Computed values

Fe3NiB2 in Fmm2 was studied in DFT (PBE), where its total magnetization equals 5.90 μB per formula unit.
Co5NiPt4 in No. 47 was studied in DFT (r2SCAN), where its total magnetization equals 12.45 μB per formula unit.
TiNb2Mn3 in No. 123 was studied in GAM (remark: doubtful), where its total magnetization equals 0.74 μB per formula unit.
Within r2SCANh, Sr3SbBO3 in No. 194 is found to have a total magnetization of 0.00 μB per formula unit.
CoInO4 in No. 14 was studied in HISS (remark: another spin order may be lower), where its total magnetization equals 2.00 μB per formula unit.
Within DFT (r2SCAN), ScTi2B4C in R-3m is found to have a total magnetization of 0.00 μB per formula unit.
Within DFT (r2SCAN), ScAlO3 perovskite is found to have a total magnetization of 0.00 μB per formula unit.
Within DFT (r2SCAN), Sc2Ga2Al5 in No. 123 is found to have a total magnetization of 0.00 μB per formula unit.
Within DFT (r2SCAN), Li2Y6N7 in No. 148 is found to have a total magnetization of 0.00 μB per formula unit.
FrSrSb in No. 194 was studied in r2SCAN+rVV10, where its total magnetization equals 0.00 μB per formula unit.
Ca8HgGe15O40 in No. 8 was studied in HSEsol, where its total magnetization equals 0.00 μB per formula unit.
V5Mo4Cr2 in No. 2 was studied in DFT (r2SCAN), where its total magnetization equals 0.00 μB per formula unit.
Within hybrid DFT (HSE06), Ni6V2O9 in No. 163 is found to have a total magnetization of 0.00 μB per formula unit.
Within HSEsol, PbCuAsO4 in No. 2 is found to have a total magnetization of 0.00 μB per formula unit.
SrCuMg2F8 in No. 65 was studied in hybrid DFT (HSE06) (remark: another spin order may be lower), where its total magnetization equals 1.00 μB per formula unit.
Within DFT (r2SCAN), MoP5 in P21/m is found to have a total magnetization of 0.00 μB per formula unit.
Within r2SCAN+U, Sr10Fe10O29 in No. 47 (remark: the magnetic order is undecided) is found to have a total magnetization of 6.85 μB per formula unit.
zircon-type LuPO4 in I41/amd was studied in r2SCAN+rVV10, where its total magnetization equals 0.00 μB per formula unit.
Within DFT (PBEsol), Ba2Sc2O5 in No. 123 is found to have a total magnetization of 0.00 μB per formula unit.
LaOBr in P4/nmm was studied in r2SCAN+rVV10, where its total magnetization equals 0.00 μB per formula unit.
Within r2SCAN+rVV10, C14H12CoN4O5 in No. 12 is found to have a total magnetization of 3.00 μB per formula unit.
MgIn11W12O48 in Amm2 was studied in r2SCAN+U (remark: the magnetic order is undecided), where its total magnetization equals 1.00 μB per formula unit.
Within DFT (r2SCAN), Y2CoNi2 in No. 71 is found to have a total magnetization of 0.00 μB per formula unit.
Within DFT-LDA, CoPt2Ni in No. 123 is found to have a total magnetization of 3.20 μB per formula unit.
Hg8Zn3TiTe12 in No. 1 was studied in r2SCAN+rVV10 (remark: the magnetic order is undecided), where its total magnetization equals 0.00 μB per formula unit.
MnScCrSe4 in No. 10 was studied in DFT (r2SCAN) (remark: the magnetic order is undecided), where its total magnetization equals 8.00 μB per formula unit.
Within DFT (r2SCAN), VMnAl in No. 156 is found to have a total magnetization of 0.00 μB per formula unit.
Cs2KSbF6 in R3m was studied in r2SCAN+U, where its total magnetization equals 0.00 μB per formula unit.
Within DFT (r2SCAN), Ti2AlC in No. 166 is found to have a total magnetization of 0.00 μB per formula unit.
Within DFT (PBE), Co3Cu5 in No. 10 (remark: another spin order may be lower) is found to have a total magnetization of 5.10 μB per formula unit.
Li3N in No. 191 was studied in hybrid DFT (HSE06), where its total magnetization equals 0.00 μB per formula unit.
Yb2Ti2O7 in No. 227 was studied in AM05, where its total magnetization equals 2.00 μB per formula unit.